crystal, space group, functional, result
orthorhombic Al3BaIr2, #63, r2SCAN meta-GGA, Im ε_inter at ħω = 3 eV 8.2; Im ε_inter at ħω = 5 eV 8.1
orthorhombic Ca3Ga11, #71, r2SCAN meta-GGA, Im ε_inter at ħω = 0.5 eV 95; Im ε_inter at ħω = 0.75 eV 57; Im ε_inter at ħω = 1 eV 39; Im ε_inter at ħω = 1.25 eV 30; Im ε_inter at ħω = 1.5 eV 27; Im ε_inter at ħω = 2 eV 28
Sc6Pt2In, Immm, r2SCAN meta-GGA, Im ε_inter at ħω = 3 eV 10; Im ε_inter at ħω = 5 eV 8.5
orthorhombic Ag4Ga2Mg, #70, r2SCAN meta-GGA, Im ε_inter at ħω = 0.5 eV 56; Im ε_inter at ħω = 0.75 eV 59; Im ε_inter at ħω = 1 eV 61; Im ε_inter at ħω = 1.25 eV 51; Im ε_inter at ħω = 1.5 eV 39; Im ε_inter at ħω = 2 eV 25
tetragonal Au2CaGaIn, #129, r2SCAN meta-GGA, Im ε_inter at ħω = 3 eV 5.3; Im ε_inter at ħω = 5 eV 5.3
rhombohedral BiLaRh2, #166, r2SCAN meta-GGA, Im ε_inter at ħω = 0.5 eV 25; Im ε_inter at ħω = 0.75 eV 17; Im ε_inter at ħω = 1 eV 11; Im ε_inter at ħω = 1.25 eV 14; Im ε_inter at ħω = 1.5 eV 15; Im ε_inter at ħω = 2 eV 15
tetragonal Mn3Rh4Sb, #139, r2SCAN meta-GGA, Im ε_inter at ħω = 3 eV 11; Im ε_inter at ħω = 5 eV 10
orthorhombic GaPtScZr, #38, r2SCAN meta-GGA, Im ε_inter at ħω = 0.5 eV 41; Im ε_inter at ħω = 0.75 eV 48; Im ε_inter at ħω = 1 eV 34; Im ε_inter at ħω = 1.25 eV 29; Im ε_inter at ħω = 1.5 eV 31; Im ε_inter at ħω = 2 eV 19
LaY2P, R-3m, r2SCAN+rVV10, Im ε_inter at ħω = 3 eV 7.3; Im ε_inter at ħω = 5 eV 4.7
tetragonal HfIr3Sc2, #123, r2SCAN meta-GGA, Im ε_inter at ħω = 3 eV 11; Im ε_inter at ħω = 5 eV 16
Mo9NiSi6, I-42m, r2SCAN meta-GGA, Im ε_inter at ħω = 3 eV 17; Im ε_inter at ħω = 5 eV 12
La2PdSb2, P63mc, r2SCAN+rVV10, Im ε_inter at ħω = 0.5 eV 0.06; Im ε_inter at ħω = 0.75 eV 1.0; Im ε_inter at ħω = 1 eV 7.9; Im ε_inter at ħω = 1.25 eV 24; Im ε_inter at ħω = 1.5 eV 21; Im ε_inter at ħω = 2 eV 12